* In3Se (space group Imm2): r2SCAN+rVV10 In 5s partial density of states at the Fermi level per eV per In atom 0.11, In 5p partial density of states at the Fermi level per eV per In atom 0.23, Se 4p partial density of states at the Fermi level per eV per Se atom 0.21
* InPt2Sr2 (space group C2/c, #15): DFT-r2SCAN Sr 4d partial density of states at the Fermi level per eV per Sr atom 0.25, Pt 5d partial density of states at the Fermi level per eV per Pt atom 0.16, In 5s partial density of states at the Fermi level per eV per In atom 0.030, In 5p partial density of states at the Fermi level per eV per In atom 0.65
* Ga3RhBa2 (space group P6_3/mmc, #194): DFT-r2SCAN Ba 5d partial density of states at the Fermi level per eV per Ba atom 0.56, Rh 4d partial density of states at the Fermi level per eV per Rh atom 0.55, Ga 4s partial density of states at the Fermi level per eV per Ga atom 0.052, Ga 4p partial density of states at the Fermi level per eV per Ga atom 0.54
* MgTi5Mn4 (space group P4/mmm): DFT-r2SCAN Ti 3d partial density of states at the Fermi level per eV per Ti atom 0.47, Mn 3d partial density of states at the Fermi level per eV per Mn atom 0.55
* Mg2LaCa (space group P4/mmm, #123): DFT-r2SCAN Ca 3d partial density of states at the Fermi level per eV per Ca atom 0.73, La 5d partial density of states at the Fermi level per eV per La atom 1.28, La 4f partial density of states at the Fermi level per eV per La atom 0.18
* Ta2FeSe5 (space group Cmcm, #63): r2SCAN+rVV10 Fe 3d partial density of states at the Fermi level per eV per Fe atom 0.14, Ta 5d partial density of states at the Fermi level per eV per Ta atom 0.13, Se 4p partial density of states at the Fermi level per eV per Se atom 0.052
* HoZn (space group Pm-3m): DFT-r2SCAN Ho 5d partial density of states at the Fermi level per eV per Ho atom 1.54, Zn 3d partial density of states at the Fermi level per eV per Zn atom 0.028
* Pd2NbZr3 (space group P4/mmm, #123): DFT-r2SCAN Zr 4d partial density of states at the Fermi level per eV per Zr atom 0.98, Nb 4d partial density of states at the Fermi level per eV per Nb atom 1.20, Pd 4d partial density of states at the Fermi level per eV per Pd atom 0.22
* ZnRu5Y6 (space group Cmmm, #65): DFT-r2SCAN Y 4d partial density of states at the Fermi level per eV per Y atom 0.40, Ru 4d partial density of states at the Fermi level per eV per Ru atom 0.41, Zn 3d partial density of states at the Fermi level per eV per Zn atom 0.013
* ZnMoTa2 (space group P4/mmm, #123): DFT-r2SCAN Ta 5d partial density of states at the Fermi level per eV per Ta atom 0.35, Mo 4d partial density of states at the Fermi level per eV per Mo atom 0.20, Zn 3d partial density of states at the Fermi level per eV per Zn atom 0.009
* TlTb (space group Pm-3m, #221): DFT-r2SCAN Tb 5d partial density of states at the Fermi level per eV per Tb atom 0.99, Tl 6s partial density of states at the Fermi level per eV per Tl atom 0.055, Tl 6p partial density of states at the Fermi level per eV per Tl atom 0.26
* Al5InSrBa4 (space group P-6m2, #187): DFT-r2SCAN Ba 5d partial density of states at the Fermi level per eV per Ba atom 0.61, Sr 4d partial density of states at the Fermi level per eV per Sr atom 0.80, In 5s partial density of states at the Fermi level per eV per In atom 0.011, In 5p partial density of states at the Fermi level per eV per In atom 2.10, Al 3p partial density of states at the Fermi level per eV per Al atom 0.45
* GaCaGe (space group Imm2, #44): DFT-r2SCAN Ca 3d partial density of states at the Fermi level per eV per Ca atom 0.29, Ga 4s partial density of states at the Fermi level per eV per Ga atom 0.058, Ga 4p partial density of states at the Fermi level per eV per Ga atom 0.18, Ge 4s partial density of states at the Fermi level per eV per Ge atom 0.039, Ge 4p partial density of states at the Fermi level per eV per Ge atom 0.13
* Ti3O (space group P312): DFT-r2SCAN Ti 3d partial density of states at the Fermi level per eV per Ti atom 0.64, O 2p partial density of states at the Fermi level per eV per O atom 0.018
* InRhMg6 (space group R-3m, #166): DFT-r2SCAN Rh 4d partial density of states at the Fermi level per eV per Rh atom 0.37, In 5s partial density of states at the Fermi level per eV per In atom 0.077, In 5p partial density of states at the Fermi level per eV per In atom 0.48
* BaPt3Ga4 (space group P4/mmm): DFT-r2SCAN Ba 5d partial density of states at the Fermi level per eV per Ba atom 0.51, Pt 5d partial density of states at the Fermi level per eV per Pt atom 0.26, Ga 4s partial density of states at the Fermi level per eV per Ga atom 0.070, Ga 4p partial density of states at the Fermi level per eV per Ga atom 0.38
* Mg4NiAg (space group P4/mmm): DFT-r2SCAN Ni 3d partial density of states at the Fermi level per eV per Ni atom 0.67, Ag 4d partial density of states at the Fermi level per eV per Ag atom 0.028
* NdCo2As2 (space group I4/mmm): DFT-r2SCAN Nd 5d partial density of states at the Fermi level per eV per Nd atom 0.36, Co 3d partial density of states at the Fermi level per eV per Co atom 0.51, As 4s partial density of states at the Fermi level per eV per As atom 0.027, As 4p partial density of states at the Fermi level per eV per As atom 0.18
* PdSbO4 (space group Cmmm, #65): DFT-r2SCAN Pd 4d partial density of states at the Fermi level per eV per Pd atom 0.53, Sb 5s partial density of states at the Fermi level per eV per Sb atom 0.033, Sb 5p partial density of states at the Fermi level per eV per Sb atom 0.024, O 2p partial density of states at the Fermi level per eV per O atom 0.11
* ordered Sc1.5Al0.5N (space group P6_3/mmc, #194): DFT-r2SCAN Sc 3d partial density of states at the Fermi level per eV per Sc atom 0.53, Al 3p partial density of states at the Fermi level per eV per Al atom 0.32, N 2p partial density of states at the Fermi level per eV per N atom 0.024
* Pt2Ir (space group I4/mmm, #139): DFT-r2SCAN Ir 5d partial density of states at the Fermi level per eV per Ir atom 2.21, Pt 5d partial density of states at the Fermi level per eV per Pt atom 1.41
* Pd6RuV2 (space group C2/m, #12): DFT-r2SCAN V 3d partial density of states at the Fermi level per eV per V atom 1.61, Ru 4d partial density of states at the Fermi level per eV per Ru atom 0.98, Pd 4d partial density of states at the Fermi level per eV per Pd atom 0.50
* Fe3Co2Ir4 (space group C2/m): DFT-r2SCAN Fe 3d partial density of states at the Fermi level per eV per Fe atom 0.55, Co 3d partial density of states at the Fermi level per eV per Co atom 0.74, Ir 5d partial density of states at the Fermi level per eV per Ir atom 0.56
* Tb3Pd7P4 (space group C2/m): DFT-r2SCAN Tb 5d partial density of states at the Fermi level per eV per Tb atom 0.41, Pd 4d partial density of states at the Fermi level per eV per Pd atom 0.48, P 3p partial density of states at the Fermi level per eV per P atom 0.61